{"compound": "Fm-3m TaN(100) with a P4/mmm FePt(001) overlayer", "method": "r²SCAN+rVV10", "work of separation [J/m²]": 3.31, "shortest distance across [Å]": 2.44, "contact potential [eV]": 2.17}
{"compound": "YCoB2", "space_group": "Pnma", "system": "at 300 K", "method": "r2SCAN", "lattice thermal conductivity within one 100 nm grain (a) [W/(m K)]": 12, "lattice thermal conductivity within one 100 nm grain (b) [W/(m K)]": 14, "lattice thermal conductivity within one 100 nm grain (c) [W/(m K)]": 13}
{"compound": "CsNiI3", "space_group": "P63/mmc", "system": "(11-20) surface, ending in half a plane of CsNiI over I, from the bulk band edges", "method": "r²SCAN+U+rVV10", "surface ionization energy [eV]": 5.29}
{"compound": "tetragonal BiInO2S", "space_group": "P4mm", "method": "SevenNet-l3i5 (machine-learned potential)", "lowest optical phonon at the zone centre (negative if imaginary) [cm⁻¹]": 75.24}
{"compound": "monoclinic BCl5Sc4", "space_group": "C2/m", "method": "r2SCAN", "formation energy [eV per atom]": -1.90}
{"compound": "β-Mg2P2O7", "space_group": "C2/m", "system": "Sc on Mg's site", "method": "r²SCAN with HSE06 band edges", "emission width at 300 K (hole capture at charge 0) [eV]": 0.79}
{"compound": "monoclinic N2SiYb", "space_group": "P2_1/c", "method": "G₀W₀@r²SCAN", "least direct gap by G0W0 from r2SCAN [eV]": 0.78}
{"compound": "monoclinic AgLa4Rh2", "space_group": "Cc", "method": "r2SCAN", "electrons per atom (filled shells, La 5d)": 2.2, "band centre from the Fermi level (filled shells, La 5d) [eV]": -1.86, "electrons per atom (filled shells, La 4f)": 0.2, "band centre from the Fermi level (filled shells, La 4f) [eV]": -1.93, "electrons per atom (filled shells, Rh 4d)": 8.3, "band centre from the Fermi level (filled shells, Rh 4d) [eV]": -2.55}
{"compound": "TiV5Mo2", "space_group": "I4/mmm", "method": "r2SCAN", "density [g/cm³]": 7.19}
{"compound": "Mg2VNi9", "space_group": "P4/mmm", "method": "r2SCAN", "elastic constant (C11) [GPa]": 248, "elastic constant (C12) [GPa]": 137, "elastic constant (C13) [GPa]": 138, "elastic constant (C33) [GPa]": 242, "elastic constant (C44) [GPa]": 128, "elastic constant (C66) [GPa]": 136}
{"compound": "orthorhombic BaCr10O15", "space_group": "Cmce", "method": "r²SCAN+U", "electron density of states mass [m_e]": 6.0, "effective density of conduction states at 300 K [per cm³]": 3.7e+20, "distance to the next conduction band of its spin [eV]": 0.00, "hole mass [m_e]": 17, "hole density of states mass [m_e]": 9.0, "effective density of valence states at 300 K [per cm³]": 6.8e+20}
{"compound": "HgGeZn2Te4", "space_group": "C2/m", "system": "on the lattice of HgSnZn2Te4", "method": "LDA", "density of states within about 0.2 eV of the Fermi level [states/eV per atom]": 0.307}